DFT results

Ca<sub>2</sub>ZnMoO<sub>6</sub> (P2<sub>1</sub>/c) (at 600 K) was studied in DFT-r2SCAN, where its frequency below which heat is carried in 100 nm grains (50%) equals 82 cm-1 and its frequency below which heat is carried in 100 nm grains (90%) equals 316 cm-1.

Within r2SCAN with spin–orbit coupling, nevskite (BiSe) (P-3m1) (remark: The undoped crystal's own electrons and holes change the coefficient by 10 μV/K or more up to 10²⁰ per cm³ at 300 K, up to 10²⁰ at 600 K and up to 10²¹ at 900 K, and the second set's often at heavier doping and lower temperature too. Those values, of which some even have their sign reversed, hang on the overlap, and on giving electrons and holes the same relaxation time. r2SCAN can close a real gap. HSE06 gives these bands no gap) is found to have a undoped conductivity over relaxation time (300 K) of 7.1 ×10¹⁸ per Ω m s, a undoped conductivity over relaxation time (600 K) of 12 ×10¹⁸ per Ω m s and a undoped conductivity over relaxation time (900 K) of 16 ×10¹⁸ per Ω m s.